Computed values

## BaSrSbH (Cmcm)
HSE06 hybrid DFT results
volume of the unit cell: 512.3 Å³
number of formula units Z: 4